Compound & Space group & Case & Theory & Remark & Result & measured \\
\hline
Mn7ZnN2 & P4/mmm & - & r²SCAN & - & magnitude of CQ(N) 0.539 MHz; highest NQR transition frequency for N 0.404 MHz & - \\
CsPrCdSe3 & Cmcm & -2% biaxial strain in the (001) plane & GGA-PBEsol & - & net magnetization 0.33 Bohr magnetons per atom & - \\
crystalline MoNbC2/a-Al2O3 interface, interfacial oxygen 2 nm⁻² & - & - & r²SCAN & a learned potential made the glass; this method failed its lab check & effective workfunction Φ_eff 5.551 eV & - \\
V5S6 & P-31c & at 600 K & r²SCAN & - & phonon frequency below which 50% of the heat is carried 75 cm-1; phonon frequency below which 90% of the heat is carried 153 cm-1 & - \\
Cu8TlAl27As18Se18 & P-4m2 & - & HSEsol & - & theoretical electronic band gap 1.15 eV & - \\
C2 Si1 Ti1 & R3m & P = 6 GPa & GGA-PBEsol & - & average volume per atom 11.3 A^3/atom & - \\
CrB-type niobium monoboride & Cmcm & - & GGA-PBEsol & - & theoretical electronic band gap 0.00 eV & band gap 0 eV (B_f, a metal, no gap) \\
cubic CdTe (110) covered by cubic NaF (100), coincidence cell 2 & - & - & r2SCAN+rVV10 & - & work per unit area to separate the interface into two free surfaces 0.157 J/m^2; shortest distance across the interface 2.37 Å; dipole potential step across the interface -1.39 eV & - \\
Be1 Nb4 Ni1 Si2 Ta4 & P4 & - & r²SCAN & - & volumetric mass density 10.74 g cm⁻³; energy above the lowest-energy combination of other phases 73 meV/atom; atomization energy per atom 6.69 eV atom⁻¹; electronic density of states at the Fermi level N(EF) 0.78 per eV per atom & - \\
hexagonal germanium(IV) oxide & - & (Al(Ge) + Al(Ge)) complex & r²SCAN & the host may rearrange around Al_Ge–Al_Ge(+1); a lower state of Al_Ge–Al_Ge(+1) may be missing & (+/-) level relative to the valence band maximum 0.50 eV & - \\
Cu1 Ge1 La1 & I41md & - & r²SCAN & - & bare intraband plasma frequency ħω_p 1.96 eV; lowest plasmon frequency 13.60 eV; percentage of solar radiation absorbed by an opaque slab 51 %; light transmittance τv of a 10 nm layer 32 %; energy width ΔE of the hyperbolic window 0.00 eV; ⟨ε2^inter⟩ (800–2500 nm) 29 & - \\
ordered Cd0.25Zn0.75S0.75Se0.25 & R3m & in the unit cell of MgZn3S3Se & GGA-PBEsol & - & lowest ω_opt(Γ) (< 0 if imaginary) 38.97 cm-1 & - \\
O5 Te2 Ti2 Y2 & I4/mmm & - & r2SCAN+rVV10 & - & average self-force constant of Y 161 N/m; average self-force constant of Ti 302 N/m; average self-force constant of O 169 N/m; average self-force constant of Te 96 N/m & - \\
Au1 Ga1 Y2 & P21/m & - & r²SCAN & - & NN Au–Ga separation 2.85 Å; NN Y–Au separation 2.99 Å & - \\
a-Al0.5Si0.5O1.07N0.46/4H-SiC heterojunction & - & - & r2SCAN with hybrid band edges & a learned potential made the glass; this method failed a lab check: barrier for electrons & conduction-edge offset (insulator relative to the semiconductor) 1.507 eV & - \\
Pd12In3Al & P4/mmm & - & r²SCAN & - & C11 188 GPa; C12 151 GPa; C13 155 GPa; C33 187 GPa; C44 73.3 GPa; C66 71.6 GPa & - \\
Dy1 Pd1 Tl1 & P-62m & - & r²SCAN & - & imaginary part of the interband dielectric function at 3 eV 17; imaginary part of the interband dielectric function at 5 eV 6.4 & - \\
Ga1 Nb4 Ni1 & P4/mcc & - & r²SCAN & - & bulk modulus B 186 GPa & - \\
Ca1 Cl6 Cs2 Pu1 & Fm-3m & - & r2SCAN+U & - & site-resolved magnetic moment (Pu) 5.46 μB & - \\
Al1 Fe2 Mn1 & I4/mmm & vanadium replacing Fe, on 1 of 16 sublattice sites & GGA-PBEsol & - & lattice parameter along the a axis 3.974 Å; cell parameter along the c axis 5.613 Å; average distance from the dopant site to its 8 nearest neighbors 2.461 Å; per-atom volume change ΔV/V0 1.197 % & - \\
Ga3 La2 Zn6 & P-62m & - & r²SCAN & - & density of states at the Fermi level 0.48 per eV per atom & - \\
RbLiMoO4 & Cc & Li vacancy & r2SCAN with HSE06 band edges & - & ZPL position for electron capture by a center of charge 0 4.43 eV; lattice reorganization energy λ (e⁻ capture, initial q = 0) 1.01 eV; mean phonon energy of the q → q − 1 electron-capture transition with q = 0 73 meV; classical barrier height Eb for radiationless electron capture at defect charge 0 2.92 eV; PL peak position for radiative electron capture by the 0 charge state 3.43 eV; luminescence band width at room temperature for capture of an electron by the defect with charge 0 0.68 eV & - \\
Cu2BeSnTe4 & I-4 & - & HSE06 with spin–orbit coupling & - & intrinsic Seebeck coefficient at room temperature -175 uV/K; intrinsic Seebeck coefficient at 600 K -93 uV/K; intrinsic Seebeck coefficient at 900 K -45 uV/K & - \\
Bi4Cu3V2O14 & P-1 & - & r2SCAN+U & - & mean Bader atomic volume of bismuth 18.6 Å³; mean Bader atomic volume of copper 10.3 Å³; mean Bader atomic volume of vanadium 7.5 Å³; mean Bader atomic volume of oxygen 13.5 Å³ & - \\